Calculated properties

We ran r2SCAN shifted to the HSE06 gap on K2Cd(SeO3)2 (R-3m) and found that its n∞ is 1.77, its ε∞ is 3.14, its index of refraction at 589 nm is 1.80, its birefringence in the long-wavelength limit is 0.143, its optical birefringence at 589 nm is 0.155 and its Abbe value is 40. We ran DFT-r2SCAN on Sn4RuNi (I4/mcm, #140) and found that its real permittivity ε′ at 633 nm is 7.7 and its imaginary relative permittivity (2nk) at 633 nm is 17.